Q: What does r2SCAN+rVV10 give for As2Se2S (C2/m, monoclinic)?
A: The energy above the ground-state hull is 39 meV per atom, the atomisation energy per atom is 3.03 eV/atom and the density is 4.75 g/cc.

Task: estimate the r2SCAN result for ScCa2LiSe4 (P2/m, monoclinic).
Answer: energy above the ground-state hull 58 meV per atom, atomisation energy per atom 4.50 eV/atom and density 4.01 g/cc

Task: estimate the r2SCAN result for AgZrSi2O7 (C2).
Answer: energy above the ground-state hull 72 meV per atom, atomisation energy per atom 6.08 eV/atom and density 4.49 g/cc

Q: What does r2SCAN+U+rVV10 give for Mn2TeO3Br2 (P21/m, monoclinic)?
A: The energy above the ground-state hull is 11 meV per atom, the density is 4.94 g/cc and the SOC-corrected formation energy is -1.434 eV/atom.